Calculated properties

We ran r2SCAN on Sc2MnGe2 (space group P4/mbm, #127) and found that its largest spin moment within a sphere is 3.73 μB, its mean spin splitting in the top 1 eV of filled states is 0.057 eV, its mean spin splitting in the bottom 1 eV of empty states is 0.044 eV, its largest spin polarisation of a current is 0.0 % and its best other order less best altermagnet is -0.1 meV per magnetic atom.
We ran PET-MAD-S 1.6 (machine-learned potential) on PbSe (lead selenide) (space group P21/m, #11) (P = 1.5 GPa) (remark: without LO-TO splitting) and found that its highest zone-center phonon is 162 cm⁻¹.
When ScGaO3 (space group C2/c, #15) is calculated with r2SCAN, the highest polar longitudinal frequency is 775 cm-1.
When Sn at the Ga position (SnGa) in MgGaF5 (space group C2221, #20) is calculated with r²SCAN with HSE06 band edges, the zero phonon line (hole capture at charge 0) is 6.13 eV, the relaxation energy (hole capture at charge 0) is 2.15 eV, the mean phonon energy (hole capture at charge 0) is 60 meV, the lower bound on the Huang Rhys factor (hole capture at charge 0) is 35.6, the classical barrier to nonradiative capture (hole capture at charge 0) is 1.85 eV and the emission peak if radiative (hole capture at charge 0) is 3.98 eV.
When BaCo2N2 (space group I4/mcm, #140) is calculated with r2SCAN, the electrons per atom (filled shells, Ba 5p) is 6.0, the band centre from the Fermi level (filled shells, Ba 5p) is -13.59 eV, the electrons per atom (filled shells, Co 3d) is 7.6, the band centre from the Fermi level (filled shells, Co 3d) is -2.29 eV, the electrons per atom (filled shells, N 2p) is 4.3 and the band centre from the Fermi level (filled shells, N 2p) is -5.23 eV.
We ran r²SCAN+U shifted to the HSE06 gap on CoTi(SO4)3 (space group Cc, #9) and found that its onset of direct absorption at 1 per μm is 3.05 eV, its calculated onset above band gap is 0.05 eV, its onset of direct absorption at 10 per μm is 4.04 eV, its direct absorption at 589 nm is 0.00 per μm and its efficiency of an ideal solar cell 0.5 μm thick by direct absorption is 3.3 %.
When amorphous Al0.7Si0.3ON0.43/4H-SiC is calculated with r²SCAN with hybrid band edges (remark: a learned potential made the glass; this method failed a lab check: barrier for electrons), the electron barrier is 1.13 eV.
When YMnGeO5 (space group P-1) is calculated with r²SCAN+U shifted to the HSE06 gap, the refractive index at long wavelengths is 1.96, the electronic permittivity is 3.85, the refractive index at 589 nm is 2.01, the birefringence at long wavelengths is 0.152, the birefringence at 589 nm is 0.181 and the Abbe number is 26.
When FeRh2In (space group P4/mmm, #123) is calculated with PBEsol, the lowest optical phonon at the zone centre (negative if imaginary) is 134.7 cm⁻¹.
We ran r²SCAN+rVV10 on Mg4In3Bi2 (space group P-1, #2) and found that its field gradient Vzz (Bi) is 17.0 ×10²¹ V/m², its field gradient's asymmetry (Bi) is 0.38, its quadrupole coupling size (Bi) is 173 MHz and its highest NQR line (Bi) is 28.5 MHz.
We ran HSE06 on C12H30IKN6O6 (space group R-3) and found that its calculated least direct gap is 4.91 eV, its calculated band gap with spin-orbit coupling is 4.63 eV and its calculated least direct gap with spin-orbit coupling is 4.65 eV.
When Nb6MoPt (space group I4/mmm, #139) is calculated with r2SCAN, the mean Bader basin volume (Nb) is 16.3 Å³, the mean Bader basin volume (Mo) is 18.4 Å³ and the mean Bader basin volume (Pt) is 22.4 Å³.
When the Mg-Si pair (MgHf–SiHf) in monoclinic hafnium oxide is calculated with PBE0 (remark: some electrons of Mg_Hf–Si_Hf(-4) may be the host's own; Mg_Hf–Si_Hf(-4) may not be converged; some electrons of Si_Hf(-2) may be the host's own), the binding energy (positive if they attract) (Mg_Hf(-2) + Si_Hf(-2) → Mg_Hf–Si_Hf(-4)) is -0.33 eV.
We ran r2SCAN on NiRuRh2 (space group Pmmm, #47) and found that its quadrupole coupling size (Ru) is 13.2 MHz, its highest NQR line (Ru) is 3.87 MHz, its field gradient Vzz (Rh) is -1.84 ×10²¹ V/m² and its field gradient's asymmetry (Rh) is 0.73.
We ran HSE06 on C8H20Cu4N2O18P4 (space group P-1) and found that its calculated least direct gap is 4.03 eV.
When Pd3Co4Ni (space group Pm, #6) is calculated with PBEsol+DMFT, the largest lasting moment of a d shell in the paramagnet is 1.695 μB and the largest instantaneous moment of a d shell is 1.910 μB.